According to r2SCAN, Au7Ge (space group Fm-3m) has a theoretical E_g (with SOC) of 0.00 eV.
According to r2SCAN+U, Cs2Co3F8 (space group C2/m) has an energy above hull (E_hull) of 44 meV/atom and a D_calc of 4.27 g/cm^3.
At the r2SCAN level, ZnRhF6 (space group R-3) shows a magnetisation μ_0M of 0.12 T.
At the OFR2 level, aluminum thiophosphate (AlPS4) (space group I-4) (+1.5% biaxial strain in the (001) plane, other dimensions held) shows a strain-induced change in total energy of 1.187 meV/atom and an avg. in-plane stress (+ = tension) of 0.727 GPa.
At the r2SCAN with HSE06 band edges level, Mg_Ga in α-gallium phosphate (space group P3_121) (remark: further charges may be stable) shows a zero-phonon transition energy for electron capture by the q = 0 defect of 4.44 eV, an E_rel (e⁻ capture at q = 0) of 1.43 eV, an average phonon energy for electron capture in charge state 0 of 87 meV, a lower limit on the Huang–Rhys factor for electron capture by a center of charge 0 of 16.3, a classical barrier height E_b for radiationless electron capture at defect charge 0 of 1.59 eV and a luminescence band maximum for radiative capture of an electron by the defect with charge 0 of 3.02 eV.
According to r2SCAN + SOC, n-type carriers in ordered PbZr0.25Ti0.75O3 (space group I4mm) has a thermoelectric power (TEP) at 300 K with doping of 1e+18 per cubic centimetre of -616 μV/K, a thermoelectric power (TEP) at 300 K with doping of 1e+19 per cubic centimetre of -418 μV/K, a thermoelectric power (TEP) at 300 K with doping of 1e+20 per cubic centimetre of -220 μV/K and a thermoelectric power (TEP) at 300 K with doping of 1e+21 per cubic centimetre of -50 μV/K.
At the r2SCAN level, La3Rh2In3 (space group C2/m) shows a room-temperature resistivity of 69.0 micro-ohm cm.
According to r2SCAN, RbTlCa2F6 (space group Fm-3m) has a CBM effective mass of 0.80 m₀.
At the r2SCAN with HSE06 band edges level, Mg_Tb in Rb2TbYO4 (space group P-3m1) shows a number of unpaired spins in the +1 charge state (4f electrons not counted) of 0.00, a number of unpaired spins in the 0 charge state (4f electrons not counted) of 1 and a number of unpaired spins in the -1 charge state (4f electrons not counted) of 0.00.
According to HSE06, Al on Zn's site in AgCuZnSnTe4 (space group I-4) has a (+1/0) thermodynamic transition level above the valence band edge of 0.44 eV and a (+1/0) thermodynamic transition level below the conduction band edge of 0.00 eV.
According to r2SCAN, cubic perovskite strontium metasilicate(211) surface (terminated by a half layer of O, with SrSiO beneath) has an energy of occupied surface states above the valence band maximum of 0.16 eV and a tensile surface stress τ averaged over in-plane directions of 0.3 N/m.
At the r2SCAN with HSE06's shift level, amorphous Hf52La31Ti17 oxide (remark: a learned potential made the glass) shows a theoretical optical band gap (Tauc) of 4.57 eV and an index of refraction at 633 nm of 2.116.
According to rev-vdW-DF2, In2BP3 (space group I-4m2) (-2.4% biaxial strain in the (001) plane) has a strain-induced change in total energy of 9.437 meV/atom and an avg. in-plane stress (+ = tension) of -3.109 GPa.
According to r2SCAN, Mg3Zn2In2 (space group C2/m) has an optical reflectivity R at 450 nm of 81 %, an optical reflectivity R at 550 nm of 79 %, an optical reflectivity R at 633 nm of 74 % and an optical reflectivity R at 650 nm of 74 %.
At the r2SCAN level, Y2SiO4S (space group Pbcm) shows a K/G of 1.42, a longitudinal acoustic velocity of 6.50 km s⁻¹, a sound velocity v_T (shear mode) of 3.91 km s⁻¹, an average acoustic velocity of 4.33 km s⁻¹, a Debye temperature (Θ_D) of 535 K and a minimum lattice thermal conductivity κ_min of 1.4 W/m-K.
According to r2SCAN, Sr2RhH5 (space group I4mm) has an energy above hull (E_hull) of 0.0 meV/atom, a cohesive energy E_c of 3.26 eV per atom and a D_calc of 4.27 g/cm^3. Experimentally, Sr2RhH5 (fluorite-type metal lattice, Fm-3m) has a density of 4.2 g/cm³.